Calculations on Sr2VMoO6 (space group Cmme) with r2SCAN+U yield a unit cell volume of 486.8 Å³ and a number of formula units Z of 4.

Calculations on InGa3AsBi3 (space group Pmm2) with DFT (r2SCAN) yield a unit cell volume (8 atoms) of 248.4 Å³.

Calculations on wurtzite copper monoiodide (space group P6_3mc) with GFN1-xTB (tight binding) yield a unit cell volume of 118.9 Å³ and a number of atoms in the cell of 4.

With hybrid DFT (HSE06), we obtain for SnPbGe2 (space group P3m1) a unit cell volume of 362.5 Å³ and a number of formula units Z of 3.

Calculations on Cu2GeSb2 (space group I-42d) with PET-OMat-S (machine-learned potential) yield a unit cell volume of 474.4 Å³ and a number of formula units Z of 4.

Calculations on Ti2AgCu (space group P4mm) with DFT (PBE) yield a unit cell volume of 63.32 Å³ and a number of atoms in the cell of 4.

With rVV10, we obtain for In2Ga2SSe3 (space group R3m) a unit cell volume (hexagonal axes) of 652.6 Å³, a number of atoms in the cell of 24 and a volume per atom of 27.19 Å³.

Calculations on Ag3BiTe4 (space group C2/m) with MACE-MPA-0 (machine-learned potential) yield a unit cell volume (Z = 2) of 453.5 Å³.

Calculations on Cd3S2Se (space group Cmc21) with DFT (PBEsol) (remark: doubtful) yield a unit cell volume (24 atoms) of 619.0 Å³ and a volume per atom of 25.79 Å³.

With DFT (PBEsol), we obtain for NbMo3 (space group Immm) a unit cell volume of 252.9 Å³, a number of formula units Z of 4 and a volume per atom of 15.80 Å³.

With DFT (r2SCAN), we obtain for eta-carbide W4Co2C a unit cell volume (112 atoms) of 1425 Å³.

Calculations on BaAlSb2O8 (space group P-3m1) with SCAN+rVV10 yield a unit cell volume (12 atoms) of 195.2 Å³.

With DFT (PBEsol), we obtain for MgTiN2 (space group R-3m) a unit cell volume (hexagonal axes, 12 atoms) of 116.1 Å³.

Calculations on zinc tin antimonide (ZnSnSb2) (space group R3m) with DFT (PBEsol) yield a unit cell volume (hexagonal axes, 12 atoms) of 371.0 Å³ and a volume per atom of 30.91 Å³.

Calculations on AgPtCuAl5 (space group P4mm) with DFT (PBEsol) yield a unit cell volume (8 atoms) of 119.8 Å³ and a volume per atom of 14.98 Å³.

With DFT (r2SCAN), we obtain for Sc5SiSe4 (space group I4/m) a unit cell volume (Z = 2) of 409.6 Å³.

With DFT (r2SCAN), we obtain for strontium gallium sulfide (SrGa2S4) (space group Fddd) a unit cell volume of 5311 Å³ and a number of atoms in the cell of 224.

Calculations on TaZrTi2N4 (space group Pmm2) with DFT (PBEsol) yield a unit cell volume (Z = 1) of 81.76 Å³.

Calculations on Sc2C (space group Fd-3m) with DFT (PBEsol) yield a unit cell volume (Z = 16) of 825.3 Å³.

With r2SCAN+rVV10, we obtain for La4Zn3Bi8 (space group I-42m) a unit cell volume of 872.4 Å³ and a number of atoms in the cell of 30.

With PET-OMat-S (machine-learned potential), we obtain for BaPdTe (space group I4_1md) a unit cell volume of 362.2 Å³ and a number of formula units Z of 4.

Calculations on CaMgPd2Ge2 (space group P-3m1) with DFT (PBEsol) yield a unit cell volume (6 atoms) of 110.7 Å³ and a volume per atom of 18.45 Å³.

With DFT (r2SCAN), we obtain for HfZrSn2As2 (space group Pmma) a unit cell volume of 259.0 Å³, a number of formula units Z of 2 and a volume per atom of 21.58 Å³.

With HSE06+D3, we obtain for AgMg2GaSe4 (space group Pmn2_1) a unit cell volume (Z = 2) of 394.6 Å³.